{"compound": "La₂RuP", "space_group": "Amm2, No. 38", "method": "r²SCAN", "P 3p electron count per atom (filled states)": 3.7, "band center ε_3p − EF of occupied P states [eV]": -3.40}